DFT results

When C on Si's site next to a vacancy of O in α-quartz SiO2 (P3221) is calculated with HSE06 hybrid DFT (remark: C_Si–v_O(+2) may not be converged), the binding energy (positive if they attract) (C_Si(0) + v_O(+2) → C_Si–v_O(+2)) is 3.25 eV.

When K$_{4}$Nb$_{8}$SiO$_{18}$(PO$_{4}$)$_{4}$ (P-4m2) is calculated with r2SCAN meta-GGA, the mean electron effective mass is 7.20 m_e.

When NbMoS2Se2 (P-6m2) is calculated with rev-vdW-DF2, the density of states within about 0.4 eV of the Fermi level is 0.505 states/eV per atom.

We ran AM05 on SrAs2Sc2O7 (R32) (remark: doubtful: it includes the strain energy of another functional's geometry) and found that its formation energy is -2.38 eV/atom.

When GaSb$_{4}$As$_{5}$ (Cm) is calculated with r2SCAN meta-GGA, the lowest optical phonon at the zone centre (negative if imaginary) is 16.86 cm⁻¹.

We ran r2SCAN meta-GGA on In2AsP (I-42d) and found that its Frohlich mass (hole) is 0.44 m_e and its Frohlich mass (electron) is 0.045 m_e.

When the (100) surface of CuP10 (P-1) (ending in 4 P over 3 P, from the bulk band edges) is calculated with HSE06 hybrid DFT, the surface ionization energy is 5.40 eV.

When holes in In3GeO6 (Cmc21) is calculated with r²SCAN + SOC (remark: The undoped crystal's own electrons and holes change the coefficient by 10 μV/K or more up to 10²¹ per cm³ at 300 K, up to 10²¹ at 600 K and up to 10²¹ at 900 K, and the second set's often at heavier doping and lower temperature too. Those values, of which some even have their sign reversed, hang on the overlap, and on giving electrons and holes the same relaxation time. r2SCAN can close a real gap. HSE06 gives these bands no gap), the Seebeck coefficient at 300 K (doping 1e+18 per cm³) is 0 μV/K, the Seebeck coefficient at 300 K (doping 1e+19 per cm³) is 0 μV/K, the Seebeck coefficient at 300 K (doping 1e+20 per cm³) is -1 μV/K and the Seebeck coefficient at 300 K (doping 1e+21 per cm³) is -3 μV/K.

We ran r2SCAN meta-GGA on BiCuS (P1) (300 K) and found that its cubic forces at classical thermal displacements percent of harmonic is 28, its four phonon percent of heat carrying phonons scattering is 25 and its tunnelling percent of conductivity is 11.

When KNF$_{5}$ (C2/m) is calculated with r²SCAN+rVV10, the other spins edge below the valence band top is 0.13 eV and the other spins edge above the conduction band bottom is 4.53 eV.

When A15 V3Ga (Pm-3n) is calculated with SCAN, the spin moment of V is 1.17 μB.

When FeSc$_{2}$SnO$_{6}$ (P1) is calculated with r²SCAN+U, the Neel temperature is 3.3 K, the mean field temperature is 4.9 K, the Curie Weiss temperature is -0.24 K, the magnon bandwidth is 0.87 meV, the fastest magnon speed is 0.31 km/s and the slowest magnon speed is 0.07 km/s.

When Zn0.875Cd0.125Se/MgS0.875Se0.125 on GaAs(001) is calculated with HSE06 + SOC, the electron barrier from the first layer into the second is 0.661 eV, the hole barrier from the first layer into the second is 1.434 eV, the calculated first layer's gap is 2.139 eV and the calculated second layer's gap is 4.234 eV.

We ran r2SCAN meta-GGA on SrRh$_{2}$GaSi (P4/nmm) and found that its formation energy is -0.86 eV/atom.

When Sc2CdN (Cmcm) is calculated with r2SCAN meta-GGA, the net magnetic moment is 0.00 μB/atom.

When CaWS4 (I41/a) is calculated with DFT (PBEsol), the formation energy is -0.90 eV/atom.

We ran DFT (PBEsol) on CuAl3 (P63/mmc) and found that its volume is 15.6 Å³/atom.

We ran r²SCAN+rVV10 on Tm$_{5}$Sb$_{3}$ (P6$_{3}$/mcm) and found that its field gradient Vzz (Sb) is 6.38 ×10²¹ V/m², its field gradient's asymmetry (Sb) is 0.13, its quadrupole coupling size (Sb) is 83.7 MHz and its highest NQR line (Sb) is 25.0 MHz.

When antifluorite rubidium sulfide (Fm-3m) is calculated with HSE06+D3, the calculated band gap is 3.09 eV.

When Cu$_{5}$Sn (C2/m) is calculated with r2SCAN meta-GGA, the elastic constant (C11) is 196 GPa, the elastic constant (C12) is 129 GPa, the elastic constant (C13) is 98.9 GPa, the elastic constant (C22) is 158 GPa, the elastic constant (C23) is 125 GPa and the elastic constant (C33) is 171 GPa.

We ran r2SCAN meta-GGA on MgPdPt2O6 (Cmmm) and found that its elastic constant (C44) is 25.2 GPa, its elastic constant (C55) is 68.5 GPa and its elastic constant (C66) is 105 GPa.

When BaZrSi$_{2}$O$_{7}$ (P2$_{1}$/c) (600 K) is calculated with r2SCAN meta-GGA, the frequency below which heat is carried in 100 nm grains (50%) is 55 cm-1 and the frequency below which heat is carried in 100 nm grains (90%) is 249 cm-1.

When negative charge carriers (e⁻) in BaLa$_{2}$PtO$_{5}$ (P4/mbm) is calculated with HSE06 + SOC, the Seebeck coefficient at 600 K (doping 1e+18 per cm³) is -593 μV/K, the Seebeck coefficient at 600 K (doping 1e+19 per cm³) is -396 μV/K, the Seebeck coefficient at 600 K (doping 1e+20 per cm³) is -207 μV/K and the Seebeck coefficient at 600 K (doping 1e+21 per cm³) is -72 μV/K.

When La$_{3}$NbO$_{7}$ (Cmcm) is calculated with r2SCAN meta-GGA, the electron mass (along c) is 0.76 m_e, the electron mass (along a) is 7.0 m_e and the electron mass (along b) is 13 m_e.

When Ir2NiAg3 (C2/m) is calculated with r2SCAN meta-GGA, the density of states within about 0.2 eV of the Fermi level is 1.141 states/eV per atom.

When carbon on the antimony site (CSb) in Sr$_{3}$SbBO$_{3}$ (P6$_{3}$/mmc) (optimal growth conditions for forming the defect) is calculated with r²SCAN with HSE06 band edges, the formation energy with Fermi level at valence band top (charge +2) is 3.04 eV, the formation energy with Fermi level at valence band top (charge +1) is 3.23 eV, the formation energy with Fermi level at valence band top (charge 0) is 4.19 eV and the formation energy with Fermi level at valence band top (charge -1) is 5.84 eV.

We ran r2SCAN meta-GGA on antiperovskite Ti$_{3}$InN and found that its volume is 14.8 Å³/atom.

We ran DFT (PBEsol) on BaAl4 (I4/mmm) and found that its volume is 22.9 Å³/atom.

We ran r²SCAN+rVV10 shifted to the HSE06 gap on Sr$_{4}$SbAsBr$_{2}$ (P2/m) and found that its calculated onset above band gap is 0.11 eV, its onset of direct absorption at 10 per μm is 2.32 eV, its direct absorption at 589 nm is 4.5 per μm and its efficiency of an ideal solar cell 0.5 μm thick by direct absorption is 26.0 %.

We ran r²SCAN+rVV10 on Y5AlBi2 (Pbam) and found that its volume is 28.8 Å³/atom.

We ran r2SCAN meta-GGA on thiospinel Lu$_{2}$FeS$_{4}$ and found that its energy above hull is 49 meV/atom, its cohesive energy is 5.36 eV/atom and its density is 5.64 g/cm³.

When BiZn2O2(PO4) (Pnma) (at 300 K) is calculated with r2SCAN meta-GGA, the frequency below which heat is carried in 100 nm grains (50%) is 53 cm-1 and the frequency below which heat is carried in 100 nm grains (90%) is 364 cm-1.